Calculated properties

crystal	space group	theory	result
La2ScZn	P4mm, tetragonal	N12	ab-plane ρ × λ 11.27 10⁻¹⁶ Ω m²; ρλ figure of merit for c-axis transport 16.43 10⁻¹⁶ Ω m²
TiNbAl	P6_3/mmc, hexagonal	PBEsol	ab-plane ρ × λ 24.36 10⁻¹⁶ Ω m²; ρλ figure of merit for c-axis transport 13.20 10⁻¹⁶ Ω m²; Poisson's ratio (Voigt–Reuss–Hill average) 0.267; polycrystalline longitudinal elastic wave velocity vl 6.710 km/s; polycrystalline transverse sound velocity 3.785 km/s; Debye temperature from elastic constants 494.0 K